Pt2ZrSi (Cmcm) by r2SCAN meta-GGA → C44 74.5 GPa, C55 97.9 GPa, C66 73.3 GPa
Lu2Si2O7(110)/IrF3(11-20) heterojunction by r2SCAN+rVV10 with HSE06 band edges → valence band lineup (film measured from the substrate) -1.85 eV, conduction band lineup (film measured from the substrate) 1.65 eV
MgLaAu2Zn2 (P-3m1) by SevenNet-0 (machine-learned potential) → lowest zone-centre optic mode frequency (negative when imaginary) 38.15 cm^-1
1T-titanium diselenide (P-3m1) by rev-vdW-DF2 → ρ_calc 5.31 g/cm³, decomposition energy (negative if stable) -32 meV/atom, density of states at the Fermi level 0.31 per eV per atom [expt.: density = 5.26 g/cm³ (hexagonal)]